Calculated properties

1. PdCoO$_{2}$ delafossite, +1.5% uniaxial strain along [1-100], other dimensions held: mTASK D(E) averaged from about 0.2 eV below to about 0.2 eV above E$_{F}$ 0.115 states/eV per atom
2. BaCa$_{2}$MgAu$_{4}$ intermetallic [R$\bar{3}$m, no. 166]: r²SCAN mean Bader basin volume V$_{Bader}$ of Ba 29.2 Å³, mean Bader basin volume V$_{Bader}$ of Ca 13.9 Å³, mean Bader basin volume V$_{Bader}$ of Mg 7.1 Å³, mean Bader basin volume V$_{Bader}$ of Au 35.0 Å³
3. double perovskite Ba2ScTaO6 [Fm-3m], (110) surface: r²SCAN specific surface energy 1.48 J m⁻²
4. orthorhombic perovskite NdGaO$_{3}$(001) deposited on cubic Ge(110): r2SCAN+rVV10 work of separation (WoS) 1.56 J m⁻², shortest nearest-neighbor distance across the interface 1.95 Å, potential step due to the interface dipole -2.01 eV
5. TaIr$_{2}$Cu intermetallic [Immm, no. 71]: r²SCAN D(E) averaged from about 0.4 eV below to about 0.4 eV above E$_{F}$ 0.509 states/eV per atom
6. LaPt$_{2}$As$_{2}$ (lanthanum platinum arsenide) [P4/nmm, no. 129]: r²SCAN DOS(E$_{F}$) (with SOC) 0.28 per eV per atom
7. B3 BeTe, start: r²SCAN: GW (G0W0 from r2SCAN) calculated band gap 3.10 eV; vs experimental value: band gap 2.8 eV
8. C$_{6}$H$_{12}$Cl$_{4}$N$_{2}$O$_{2}$Sn [P$\bar{1}$, no. 2]: r2SCAN+rVV10 dE_g/dP -38.8 meV/GPa, calculated hydrostatic deformation potential of the gap (dE_g/dlnV) 0.42 eV, calculated a$_{V}$ (lowest direct gap) 0.19 eV, bulk modulus B 10.8 GPa
9. non-crystalline Ge$_{0.49}$Te$_{0.29}$Se$_{0.14}$Si$_{0.08}$: r2SCAN+rVV10 (remark: a learned potential made the glass; its conductivities tend to be high) Cahill-Pohl minimum thermal conductivity at 300 K 0.37 W m⁻¹ K⁻¹, Cahill minimum lattice thermal conductivity κ$_{min}$ at high temperature 0.38 W m⁻¹ K⁻¹, longitudinal sound velocity 2.99 km/s, transverse speed of sound 1.70 km/s
10. KMgMnCl$_{6}$ (potassium magnesium manganese chloride) [C2/c, no. 15]: r2SCAN+U+rVV10 volume per atom 26.3 Å^3/atom
11. Na$_{4}$Fe$_{2}$O$_{5}$ (sodium iron oxide) [P2$_{1}$/c, no. 14], (10$\bar{2}$) surface, terminated by O over Na$_{2}$FeO: r2SCAN+U E − E$_{VBM}$ of occupied surface states 0.11 eV, unoccupied surface-state position below the conduction band edge 0.73 eV, direction-averaged surface stress (tensile positive) -0.1 N/m
12. TiPd$_{6}$In intermetallic [P4/mmm, no. 123]: r²SCAN formation enthalpy -0.60 eV per atom